COTe [R3m]
functional: HSE06+D3
density: 2.852 g/cm³
mean distance to the nearest neighbour: 1.413 Å
mean distance from the Te site to its first shell of neighbours: 1.926 Å

Ca8Ge7PO24 [P-1]
functional: r2SCANh
density: 5.02 g/cm³
energy above competing phases: 176 meV/atom

amorphous In84Zn16 oxide
functional: r2SCAN+rVV10
remark: a learned potential made the glass
density: 6.67 g/cm³

CaScS2 [R-3m]
functional: GGA-PBEsol
density: 3.22 g/cm³
energy above competing phases: 40 meV/atom
states at Fermi level: 0.40 per eV per atom

BaSrCaTeO6 [Cm]
functional: GGA-PBEsol
density: 5.685 g/cm³
mean distance to the nearest neighbour: 2.104 Å
lattice constant a: 10.11 Å
lattice constant b: 5.847 Å
lattice constant c: 5.905 Å
β of the conventional cell: 125.1 °

Ti5Nb [P6/mmm]
functional: r²SCAN
density: 5.326 g/cm³
mean distance to the nearest neighbour: 2.712 Å
lattice constant a: 4.614 Å
lattice constant c: 5.618 Å
mean distance from Ti to its 11 nearest neighbours: 2.900 Å
mean distance from Nb to its 11 nearest neighbours: 2.968 Å

SrTiV2O8 [C2/c], non-spin-polarized
functional: r²SCAN
density: 3.55 g/cm³
cohesive energy: 6.16 eV/atom

YPt4In4 [P6_3/mmc]
functional: r²SCAN
density: 12.17 g/cm³
energy above competing phases: -6 meV/atom
cohesive energy: 4.87 eV/atom
states at Fermi level: 0.37 per eV per atom

MgCdHgSe3 [Cm]
functional: r²SCAN
density: 5.638 g/cm³
mean distance to the nearest neighbour: 2.603 Å
lattice constant a: 14.26 Å
lattice constant b: 4.320 Å
lattice constant c: 6.066 Å
β of the conventional cell: 115.2 °

CuCdAlTe3 [Cm]
functional: r²SCAN
density: 5.44 g/cm³
energy above competing phases: 17 meV/atom
cohesive energy: 3.02 eV/atom

Cu7Ag [Fm-3m]
functional: r²SCAN
density: 9.38 g/cm³
energy above competing phases: 71 meV/atom
cohesive energy: 3.70 eV/atom
states at Fermi level: 0.28 per eV per atom

Tm4Ir3Pt9 [Pm-3m]
functional: BEEF-vdW
density: 18.16 g/cm³
energy above competing phases: 47 meV/atom
states at Fermi level: 0.86 per eV per atom

AlSnAsO4 [R3m]
functional: r2SCAN+rVV10
density: 4.09 g/cm³
energy above competing phases: 380 meV/atom
cohesive energy: 4.91 eV/atom

scandium oxide bromide [P4/nmm]
functional: r2SCAN+D4
density: 4.29 g/cm³
energy above competing phases: 42 meV/atom

NiGeO4 [Cmmm]
functional: r²SCAN
density: 6.03 g/cm³
energy above competing phases: 85 meV/atom
cohesive energy: 4.59 eV/atom

a-IGO (Ga:In = 57:43)
functional: r2SCAN+rVV10
remark: a learned potential made the glass
density: 6.065 g/cm³
Young's modulus: 115.342 GPa
mean coordination of the cations: 5.071
mean bond length: 2.020 Å
formation energy: -1.916 eV/atom

Cr8SnMo7F48 [R-3]
functional: r2SCAN+U
density: 4.22 g/cm³
energy above competing phases: 17 meV/atom

YZrNi2Si2 [Pmn21]
functional: r²SCAN
density: 6.16 g/cm³
energy above competing phases: 49 meV/atom
cohesive energy: 5.58 eV/atom
states at Fermi level: 0.39 per eV per atom

BaSr2Mn4Hg2As4 [I4/mmm]
functional: r²SCAN
density: 6.45 g/cm³
energy above competing phases: 33 meV/atom
cohesive energy: 3.22 eV/atom
states at Fermi level: 0.29 per eV per atom

GeSeS [Pnna]
functional: vdW-DF-cx
density: 4.33 g/cm³
energy above competing phases: 19 meV/atom
lab value: GeSeS (β): density 3.6 g/cm³ (after shock compression)

La3Se2F2 [R-3m]
functional: r²SCAN
density: 6.21 g/cm³
energy above competing phases: 91 meV/atom
cohesive energy: 5.57 eV/atom
states at Fermi level: 0.54 per eV per atom

MgScTiS4 [Pm]
functional: r²SCAN
density: 2.81 g/cm³
energy above competing phases: 35 meV/atom
cohesive energy: 5.00 eV/atom

Na3Pd4Ge4 [I-43m]
functional: r²SCAN
density: 5.85 g/cm³
energy above competing phases: 20 meV/atom
cohesive energy: 3.60 eV/atom
states at Fermi level: 0.31 per eV per atom

yttrium tungstate [C2/c]
functional: r²SCAN
density: 6.68 g/cm³
energy above competing phases: -19 meV/atom
cohesive energy: 6.76 eV/atom
lab value: Y2W3O12 (Pbcn): density 4.4 g/cm³